At the DD-RSH-CAM level, an As atom occupying a S lattice site (AsS) in zinc blende ZnS in F-43m shows a 0–0 transition energy for electron capture starting from charge state 0 of 2.50 eV, a relaxation energy for electron capture in charge state 0 of 0.57 eV, a ⟨ħω⟩ (e⁻ capture, initial q = 0) of 29 meV, a lower limit of the Huang-Rhys parameter for electron capture at q = 0 of 19.8, a classical barrier for electron capture by multiphonon emission at a center of charge 0 of 1.62 eV and an emission peak energy for radiative electron capture in charge state 0 of 1.93 eV.